DFT results

crystal & symmetry & system & theory & remark & result \\
\hline
SrPt$_{2}$InGe & No. 129 & - & r2SCAN meta-GGA & - & E_above_hull 0.0 meV per atom; cohesive energy 4.75 eV per atom; DOS at the Fermi level 0.50 per eV per atom; Sommerfeld parameter γ from the bare DOS at E$_{F}$ 5.90 mJ/(mol K²); ρ 10.41 g/cc; SOC-corrected formation energy -0.832 eV per atom \\
Ni2NdGe2 & I4/mmm & - & r2SCAN meta-GGA & - & S$_{vib}$(50 K) 19.5 J/(mol K); S$_{vib}$(100 K) 61.5 J/(mol K); S$_{vib}$(200 K) 130.0 J/(mol K); S$_{vib}$(298 K) 175.5 J/(mol K); S$_{vib}$(600 K) 260.5 J/(mol K); S$_{vib}$(1000 K) 323.5 J/(mol K) \\
GdZnPO & No. 166 & - & r2SCAN meta-GGA & - & isochoric molar heat capacity at 50 K 21.6 J/(mol K); isochoric molar heat capacity at 100 K 48.4 J/(mol K); isochoric molar heat capacity at 200 K 77.2 J/(mol K); isochoric molar heat capacity at 298 K 88.0 J/(mol K); isochoric molar heat capacity at 600 K 96.4 J/(mol K); isochoric molar heat capacity at 1000 K 98.4 J/(mol K) \\
SnSiS4 & I-4 & - & DFT (PBEsol) & - & wavenumber of the lowest-lying optical phonon at the Brillouin zone centre (negative if imaginary) 87.75 cm⁻¹; mean clamped-ion dielectric constant 5.887; mean linear expansion coefficient α at 300 K 13.86 ppm/K; Grüneisen parameter at 300 K 0.502; heat capacity at constant pressure (300 K) 130.14 J/(mol K); S(298.15 K) 175.50 J/(mol K) \\
Ti$_{2}$Ge & No. 194 & - & PET-OMat, by thermodynamic integration & - & melting temperature T$_{m}$ calculated with a foundation potential 1645 K; heat of fusion by a universal potential 39.0 kJ/mol; ΔV$_{fus}$/V from a universal MLIP 5.1 % \\
Ba2MgIn4Sn3 & P-4m2 & - & r2SCAN meta-GGA & - & E_above_hull 78 meV per atom; cohesive energy 2.94 eV per atom; DOS at the Fermi level 0.36 per eV per atom; Sommerfeld parameter γ from the bare DOS at E$_{F}$ 8.4 mJ/(mol K²); ρ 5.94 g/cc; SOC-corrected formation energy -0.431 eV per atom \\
Yb4Ru7Sb6 & Im-3m & - & r2SCAN meta-GGA & - & E_above_hull 28 meV per atom; cohesive energy 4.53 eV per atom; DOS at the Fermi level 0.88 per eV per atom; Sommerfeld parameter γ from the bare DOS at E$_{F}$ 35.2 mJ/(mol K²); ρ 10.87 g/cc; SOC-corrected formation energy -0.579 eV per atom \\
V$_{2}$O$_{3}$F & No. 74 & - & r2SCAN+U & - & S$_{vib}$(50 K) 3.0 J/(mol K); S$_{vib}$(100 K) 16.2 J/(mol K); S$_{vib}$(200 K) 57.6 J/(mol K); S$_{vib}$(298 K) 97.2 J/(mol K); S$_{vib}$(600 K) 186.0 J/(mol K); S$_{vib}$(1000 K) 258.6 J/(mol K) \\
Ni$_{3}$Sn$_{2}$ co-doped with Au (3 of 12 Ni sites) and Zn (4 of 8 Sn sites) & - & - & r2SCAN meta-GGA & it fails the test of stability & volume change on formation from the elements -5.49 %; formation enthalpy -0.174 eV/atom; energy above competing phases 0.065 eV/atom \\
PuHfF$_{6}$ & No. 225 & - & r2SCAN meta-GGA & - & E_above_hull 171 meV per atom; cohesive energy 5.70 eV per atom; DOS at the Fermi level 0.39 per eV per atom; Sommerfeld parameter γ from the bare DOS at E$_{F}$ 7.44 mJ/(mol K²); ρ 5.03 g/cc; SOC-corrected formation energy -3.789 eV per atom \\
(10-11)-oriented Co$_{5}$Te$_{6}$ surface & No. 148 & film 5.4 angstroms in thickness & PBEsol+DMFT & - & Sommerfeld parameter γ 32.41 mJ/(mol K²) \\
AgAuSe & No. 4 & - & r2SCAN+rVV10 & - & E_above_hull 59 meV per atom; cohesive energy 3.28 eV per atom; DOS at the Fermi level 0.016 per eV per atom; Sommerfeld parameter γ from the bare DOS at E$_{F}$ 0.12 mJ/(mol K²); ρ 9.39 g/cc; SOC-corrected formation energy -0.040 eV per atom \\
HfTiZrSn & No. 99 & - & PBEsol+DMFT & - & Sommerfeld parameter γ 13.396 mJ/(mol K²) \\
ScZrPd$_{2}$ & No. 123 & - & r2SCAN meta-GGA & - & E_above_hull 57 meV per atom; cohesive energy 5.22 eV per atom; DOS at the Fermi level 0.82 per eV per atom; Sommerfeld parameter γ from the bare DOS at E$_{F}$ 7.72 mJ/(mol K²); ρ 7.97 g/cc \\
AlSe & No. 186 & - & r2SCAN+rVV10 & - & S$_{vib}$(50 K) 7.6 J/(mol K); S$_{vib}$(100 K) 21.0 J/(mol K); S$_{vib}$(200 K) 43.8 J/(mol K); S$_{vib}$(298 K) 60.6 J/(mol K); S$_{vib}$(600 K) 93.4 J/(mol K); S$_{vib}$(1000 K) 118.4 J/(mol K) \\
YScMgAg & No. 99 & - & r2SCAN meta-GGA & - & E_above_hull 45 meV per atom; cohesive energy 3.35 eV per atom; DOS at the Fermi level 0.90 per eV per atom; Sommerfeld parameter γ from the bare DOS at E$_{F}$ 8.44 mJ/(mol K²); ρ 4.69 g/cc \\